ordered In$_{0.125}$Ga$_{0.375}$Al$_{0.5}$N in P3m1, #156, uniaxially strained by +2.25% along [0001]; HSE; theoretical E$_g$ (direct) 2.377 eV; harmonic average of the effective mass of holes over crystal directions 0.781 mₑ; E$_{strain}$ 6.313 meV/atom; applied uniaxial stress (σ > 0 for tension) 8.034 GPa
ordered Mg$_{0.5}$Zn$_{0.5}$BeS$_2$ in P-42m, #111, +2% biaxial (001) strain at constant perpendicular cell length; GW (G₀W₀@HSE06); theoretical E$_g$ (direct) 5.018 eV